Computed values

* Tl<sub>2</sub>GaAlTe<sub>4</sub> (I-42m, No. 121), temperature: 600, bands: hse06, carriers: electrons, doping: 19: AMSET without the carriers' screening of phonons (r2SCAN's bands fitted to HSE06's, with spin-orbit coupling) mobility of electrons at 600 K by AMSET 13 cm²/(V s), mobility of electrons at 600 K by AMSET along the second-best axis 12 cm²/(V s), share of polar phonons in the pure crystal's scattering of electrons at 600 K 96 %, rate at which polar phonons scatter electrons in the pure crystal at 600 K 254.0 per ps, mobility with 10¹⁹ electrons per cm³ at 600 K by AMSET 13 cm²/(V s), conductivity with 10¹⁹ electrons per cm³ at 600 K by AMSET 20 S/cm